crystal & space group & functional & result \\
\hline
Cd2Pb2SeS3 & C2 & HSE & conventional cell volume 384.8 Å³; number of formula units Z 2 \\
cubic intermetallic ZnYScAl & #216 & r²SCAN & cell volume (16 atoms) 336.5 Å³ \\